{"compound": "Rh2Mg3", "space_group": "P-3m1, No. 164", "method": "HSE06", "density of states within about 0.2 eV of the Fermi energy [states/eV per atom]": 0.245}
{"compound": "Rb2ZnI4 (rubidium tetraiodozincate)", "space_group": "P2_1/m, No. 11", "method": "r2SCAN+rVV10", "B/G": 2.60, "longitudinal sound velocity [km s⁻¹]": 2.06, "sound velocity vT (shear mode) [km s⁻¹]": 1.04, "mean acoustic wave velocity [km s⁻¹]": 1.16, "characteristic Debye temperature Θ [K]": 99, "theoretical minimum κL [W m⁻¹ K⁻¹]": 0.19}